crystal	symmetry	theory	remark	result
K₃Pm₂TmSe₆	C2/m	r²SCAN+rVV10	-	unit cell volume (24 atoms) 701.8 Å³; volume per atom 29.24 Å³
K₃TaSeTe₃	R3m	PBEsol	-	unit cell volume (hexagonal axes, 24 atoms) 863.1 Å³
Sc₄Co₂Sn₅	C2/m	r2SCAN	-	unit cell volume 458.6 Å³; number of formula units Z 2
CoGeF6	R-3	r²SCAN+U	-	cell volume (hexagonal axes) 285.1 Å³; number of atoms in the cell 24
Cu₅FCl₄	I4/mmm	GFN1-xTB (tight binding)	-	volume of the unit cell 338.3 Å³; number of atoms in the cell 20
CoPdSi₄	R3̄m	LDA	-	unit cell volume (hexagonal axes, Z = 3) 249.2 Å³
PbTi₂SnO₆	R3m	r2SCAN	-	unit cell volume (hexagonal axes, 30 atoms) 378.3 Å³
ReMoPBi₃	Cm	MACE-MPA-0 (machine-learned potential)	-	cell volume V (12 atoms) 259.1 Å³; volume per atom 21.59 Å³
HfTi₄VN₆	P3m1	PBEsol	-	conventional cell volume (Z = 1) 114.1 Å³
Fe₂Pt₃Ni₃	P4mm	EAM (force field)	-	unit cell volume 97.64 Å³; number of formula units Z 1
Ti₄InSn	C2/m	r2SCAN	-	cell volume (Z = 2) 219.5 Å³
PaPo₂	Immm	r²SCAN+rVV10	-	cell volume (12 atoms) 400.3 Å³; volume per atom 33.36 Å³
ordered InP₀.₆As₀.₄	C2	GFN1-xTB (tight binding)	-	unit-cell volume (20 atoms) 542.1 Å³
monoclinic indium monoselenide	-	PBE+D3(BJ)	-	unit cell volume 205.9 Å³; number of formula units Z 4
MoSSe	P3̄m1	PET-OMat-S+D3(BJ) (machine-learned potential)	-	unit cell volume (6 atoms) 111.5 Å³
Nd₂WC₂	P4₂/mnm	r2SCAN	-	unit-cell volume 351.6 Å³; number of atoms in the cell 20; volume per atom 17.58 Å³
Cu3In	P63/mmc	PBEsol	-	unit cell volume (Z = 2) 109.0 Å³; volume per atom 13.62 Å³
Co₃ZnC	Pm3̄m	MACE-MPA-0 (machine-learned potential)	-	cell volume 52.09 Å³; number of atoms in the cell 5; volume per atom 10.42 Å³
KTlH₂Cl₄	I422	r²SCAN+SOC	-	cell volume V 385.0 Å³; number of formula units Z 2
Ta₄Al	Fmmm	PBEsol	-	unit cell volume 344.0 Å³; number of formula units Z 4
Cd₂Mg₃ZnS₂Se₄	P1	r2SCAN	-	volume of the conventional unit cell (Z = 1) 303.2 Å³
Pb₄Te₃Se	Pm3̄m	r2SCAN	-	volume of the unit cell 269.2 Å³; number of formula units Z 1; volume per atom 33.65 Å³
Zr₄GaPbC₂	P6̄m2	r2SCAN	-	volume of the unit cell 142.5 Å³; number of atoms in the cell 8
Sr₂RuAlO₆	Fm3̄m	r2SCAN	not the ground state	unit cell volume (40 atoms) 457.8 Å³; volume per atom 11.44 Å³